Computed values

formula & space group & method & remark & result \\
\hline
ilmenite-type SnMnO$_{3}$ & R$\bar{3}$ & DFT-PBE & - & unit cell volume (hexagonal axes, 30 atoms) 371.7 Å³ \\
InCu$_{6}$O$_{8}$ & Fm$\bar{3}$m & DFT-r2SCAN & - & conventional cell volume 766.2 Å³; number of formula units Z 4 \\
Pt6SiGe2 & P-6 & PET-OMat-S (machine-learned potential) & - & volume of the conventional unit cell 140.3 Å³; number of formula units Z 1; volume per atom 15.58 Å³ \\
In$_{2}$MoNaF$_{6}$ & P4/mmm & PET-OMat-S (machine-learned potential) & - & unit cell volume (10 atoms) 170.5 Å³; volume per atom 17.05 Å³ \\
Ca2LaTaO6 & R-3 & SevenNet-l3i5+D3(BJ) (machine-learned potential) & - & unit cell volume (hexagonal axes) 434.2 Å³; number of atoms in the cell 30; volume per atom 14.47 Å³ \\
Rh$_{2}$BaGe$_{2}$ & P2$_{1}$/c & DFT-r2SCAN & - & unit-cell volume (20 atoms) 436.2 Å³ \\
ordered Ba$_{0.5}$Sr$_{0.5}$TiO$_{3}$ & Fm$\bar{3}$m & DFT-PBE & - & conventional cell volume 504.2 Å³; number of atoms in the cell 40; volume per atom 12.61 Å³ \\
ordered Sc$_{0.4}$In$_{0.4}$Al$_{0.2}$N & Imm2 & PET-MAD-S 1.6 (machine-learned potential) & - & unit-cell volume (20 atoms) 225.0 Å³ \\
Sn$_{3}$Bi$_{4}$GeO$_{14}$ & R$\bar{3}$m & SevenNet-l3i5+D3(BJ) (machine-learned potential) & - & unit-cell volume (hexagonal axes) 885.6 Å³; number of formula units Z 3 \\
PdRuHf$_{2}$P$_{2}$ & Cm & DFT-r2SCAN & - & cell volume V (Z = 2) 211.1 Å³; volume per atom 17.59 Å³ \\
TiPbSr$_{2}$O$_{6}$ & P4/mmm & SevenNet-0 (machine-learned potential) & - & unit cell volume (Z = 1) 139.2 Å³ \\
LiCuAl2Se4 & I-42m & PBEsol+D3 & - & unit cell volume 344.8 Å³; number of atoms in the cell 16; volume per atom 21.55 Å³ \\
HfSnO$_{3}$ & R3m & LAK & - & conventional cell volume (hexagonal axes, Z = 3) 219.0 Å³ \\
CrBaN$_{2}$ & P4/nmm & DFT-r2SCAN & - & volume of the unit cell (8 atoms) 120.2 Å³ \\
Ni2P5O16 & P2/c & r2SCAN+U & - & unit cell volume 588.8 Å³; number of atoms in the cell 46 \\
ordered Sn$_{0.25}$Si$_{0.75}$ & R3 & DFT-PBE & - & conventional cell volume (hexagonal axes, 36 atoms) 856.4 Å³ \\
GaInLi$_{2}$Se$_{2}$Te$_{2}$ & C2 & DFT-r2SCAN & - & unit cell volume 448.7 Å³; number of formula units Z 2 \\
WReO6 & P4/mmm & DFT-PBEsol & - & cell volume (8 atoms) 108.7 Å³ \\
VHf$_{2}$Se$_{3}$Te$_{3}$ & P3m1 & r2SCAN+rVV10 & - & volume of the conventional unit cell (9 atoms) 238.5 Å³ \\
NbI3 & P63/mcm & DFT-HSE06 & - & conventional cell volume 368.3 Å³; number of formula units Z 2 \\
Pu$_{2}$KF$_{6}$ & I4/mmm & DFT-r2SCAN & - & conventional cell volume (Z = 2) 302.8 Å³ \\
ZrTiZn2Cu2In2 & P-4m2 & AM05 & - & unit-cell volume (8 atoms) 128.6 Å³ \\
Cu$_{2}$BiNaO$_{4}$ & P4/nmm & DFT-r2SCAN & - & unit cell volume (Z = 2) 220.3 Å³ \\
AuPd$_{3}$Eu$_{2}$Si$_{4}$ & P$\bar{4}$m2 & PBE+U & - & conventional cell volume 187.0 Å³; number of formula units Z 1 \\
ThY$_{6}$CaC$_{10}$ & Pm & DFT-r2SCAN & - & unit cell volume (72 atoms) 1184 Å³; volume per atom 16.44 Å³ \\
ScMgSe$_{2}$ & P4/mmm & DFT (LDA) & - & volume of the conventional unit cell 78.09 Å³; number of formula units Z 1; volume per atom 19.52 Å³ \\
Sr2Cu2CoAlO7 & Ima2 & r2SCAN+U & - & conventional cell volume (52 atoms) 637.0 Å³ \\
defect chalcopyrite Ga$_{2}$HgSe$_{4}$ & - & optB86b-vdW & - & volume of the conventional unit cell (Z = 2) 363.0 Å³ \\
TaV$_{2}$MoC$_{4}$ & Pmm2 & DFT-HSE06 & - & volume of the unit cell 77.52 Å³; number of formula units Z 1 \\
LiRbSiF$_{6}$ & P$\bar{3}$1c & DFT-r2SCAN & - & cell volume (18 atoms) 262.3 Å³ \\
GeSiO4 & P-421m & PET-OMat-S+D3(BJ) (machine-learned potential) & - & unit cell volume (12 atoms) 104.5 Å³ \\
MnLiPO$_{4}$ & R$\bar{3}$ & PW91 & not the ground state & unit cell volume (hexagonal axes, Z = 6) 511.5 Å³; volume per atom 12.18 Å³ \\